Calculations on Cu<sub>2</sub>Si<sub>2</sub>Tm (space group I4/mmm) with r²SCAN yield a cell volume per atom of 15 Å^3/atom.
With r2SCAN+rVV10, we obtain for C14H8Cd3N10S6 (space group P-1) a bulk modulus B of 16 GPa.
With vdW-DF, we obtain for neutral magnesium on the palladium site in CuMgO4Pd (space group Imma, no. 74) (28-atom cell, from the pure elements) (remark: doubtful: it includes the strain energy of another functional's geometry) a ΔE<sub>f</sub> of -5.0 eV.
With r2SCAN+rVV10, we obtain for Mg2InBi2 (space group P4/mbm) a magnitude of e²qQ/h at the In site of 48.3 MHz, a highest-frequency In NQR line of 8.05 MHz, a bismuth electric field gradient (V<sub>zz</sub>) of 48.9 ×10²¹ V/m², an asymmetry parameter of the electric field gradient at Bi of 0.48, a magnitude of e²qQ/h at the Bi site of 499 MHz and a highest-frequency Bi NQR line of 81.6 MHz.
With MACE-MPA-0 (machine-learned potential), we obtain for In<sub>2</sub>LuO<sub>6</sub>Y (space group P-3m1) (remark: without LO-TO splitting) a highest optical phonon frequency at Γ of 607 1/cm.
Calculations on Fe<sub>0.79</sub>W<sub>0.13</sub>Ta<sub>0.08</sub> metallic glass with r²SCAN (remark: a learned potential made the glass) yield a material density of 10.6 g/cm3.
With r²SCAN, we obtain for copper molybdate-III (space group P-1) a m* of holes at 23° from the a-axis of 1.9 m0, a hole effective mass at 16 degrees from the direction perpendicular to the ab plane of 4.7 m0 and a hole effective mass at 23° from the normal to the ac plane of 9.7 m0.
With r²SCAN, we obtain for BiCaO<sub>6</sub>Sr<sub>2</sub> (space group P2<sub>1</sub>/c) a mean Bader charge on strontium atoms of 1.63 e, a mean Bader charge on calcium atoms of 1.58 e, a mean Bader charge on bismuth atoms of 2.60 e and a mean Bader charge on oxygen atoms of -1.24 e.
Calculations on AcGaSe<sub>2</sub> (space group P2<sub>1</sub>/m) with r2SCAN+rVV10 yield an energy above hull (E<sub>hull</sub>) of 57 meV atom⁻¹, a cohesive energy E<sub>c</sub> of 4.67 eV/atom, a D<sub>calc</sub> of 7.07 g/cm3 and a heat of formation with spin-orbit effects included of -1.598 eV/atom.
Calculations on IrSr<sub>2</sub>Zn (0001) (space group R3m) with RPA, on RPBE's structures yield a CO adsorption energy (RPA) of -0.79 eV.
With r²SCAN, we obtain for A15 Mo3Ge (space group Pm-3n) (at 600 K) a heat-carrier mean free path (median) of 17 nm, a median group velocity of heat-carrying phonons of 2.8 km s⁻¹ and a median τ<sub>ph</sub> (heat carriers) of 7.5 ps.
Calculations on La substituting for W (12-fold site) in W (space group Pm-3n) (3.12% La) with HISS yield an electronic DOS in a window of about ±0.4 eV centered on the Fermi energy of 0.416 states/eV per atom.